First-principles data

Calculations on monoclinic Sc6CP2 (space group P21/c, monoclinic) with DFT (r2SCAN) yield a cell volume of 335.9 Å³, a number of atoms in the cell of 18 and a volume per atom of 18.66 Å³.
Calculations on tetragonal Sn4Ir5Hf (space group P4/mmm, tetragonal) with DFT (PBEsol) yield a cell volume V of 170.4 Å³ and a number of atoms in the cell of 10.
Calculations on tetragonal Cd4Ca4SiGe3 (space group I4mm, tetragonal) with PET-OMat-S (machine-learned potential) yield a cell volume V (24 atoms) of 580.6 Å³.
With N12, we obtain for hexagonal Cu5Ta (space group P-62m, hexagonal) a cell volume of 76.12 Å³ and a number of atoms in the cell of 6.
Calculations on monoclinic ZnMgS2 (space group Cm, monoclinic) with BEEF-vdW yield a conventional cell volume of 348.7 Å³ and a number of formula units Z of 4.
Calculations on orthorhombic Rh2TiHfBa2As4 (space group C222, orthorhombic) with hybrid DFT (HSE06) yield a unit cell volume of 454.0 Å³ and a number of formula units Z of 2.
With MACE-MPA-0 (machine-learned potential), we obtain for trigonal Pb2GeSe3 (space group P-3m1, trigonal) a cell volume (Z = 1) of 165.2 Å³.
With DFT (r2SCAN), we obtain for orthorhombic Sn2TaHf5B (space group Amm2, orthorhombic) a cell volume (Z = 2) of 349.7 Å³.
With DFT (r2SCAN), we obtain for rhombohedral In2Au4CaBa (space group R-3m, rhombohedral) a cell volume V (hexagonal axes) of 600.2 Å³, a number of formula units Z of 3 and a volume per atom of 25.01 Å³.
Calculations on orthorhombic osmium diantimonide (space group Pnnm, orthorhombic) with r2SCAN0 yield a volume of the conventional unit cell (Z = 2) of 126.6 Å³.
With hybrid DFT (HSE06), we obtain for cubic GaCoMn2 (space group F-43m, cubic) (remark: doubtful) a unit-cell volume of 237.0 Å³ and a number of atoms in the cell of 16.
With DFT (r2SCAN), we obtain for trigonal SnSi5CGe5 (space group P3m1, trigonal) a unit cell volume (12 atoms) of 246.6 Å³.
Calculations on monoclinic Ga5InP3Sb3 (space group Cm, monoclinic) with DFT (PBEsol) yield a unit-cell volume (24 atoms) of 598.0 Å³.
Calculations on rock-salt InP (space group Fm-3m) with BLYP yield a unit-cell volume of 188.5 Å³ and a number of atoms in the cell of 8.
Calculations on monoclinic InV8 (space group C2/m, monoclinic) with PET-MAD-S 1.6 (machine-learned potential) yield a unit cell volume (18 atoms) of 258.3 Å³ and a volume per atom of 14.35 Å³.
With DFT (r2SCAN), we obtain for orthorhombic lithium metathiogermanate (space group Cmc21, orthorhombic) a unit cell volume of 488.3 Å³, a number of formula units Z of 4 and a volume per atom of 20.34 Å³.
Calculations on tetragonal PdIr4 (space group I4/m, tetragonal) with DFT (r2SCAN) yield a cell volume V (Z = 2) of 143.0 Å³.
Calculations on rhombohedral Ga6O (space group R-3m, rhombohedral) with DFT (r2SCAN) yield a cell volume (hexagonal axes) of 857.1 Å³ and a number of atoms in the cell of 42.
Calculations on Sr4GeTeSe4 (space group I4/m) with DFT (r2SCAN) yield a volume of the conventional unit cell of 612.6 Å³ and a number of formula units Z of 2.
Calculations on tetragonal PdCaN (space group P42/mmc, tetragonal) with DFT (r2SCAN) yield a unit-cell volume of 99.78 Å³ and a number of formula units Z of 2.
Calculations on CO2-III (space group Cmce) with BEEF-vdW yield a volume of the conventional unit cell (12 atoms) of 192.6 Å³.
With DFT (r2SCAN), we obtain for tetragonal Al3AgAs2Se2 (space group P-4m2, tetragonal) a volume of the unit cell of 189.9 Å³ and a number of atoms in the cell of 8.
With DFT (PBE), we obtain for orthorhombic Ni2RhFe (space group Pmm2, orthorhombic) a cell volume V of 96.94 Å³ and a number of formula units Z of 2.
With MACE-MPA-0 (machine-learned potential), we obtain for BiVO4 (space group Cmmm) (remark: doubtful: it relaxed to a cell whose proportions differ from the given one's by over 8%) a conventional cell volume (12 atoms) of 154.9 Å³.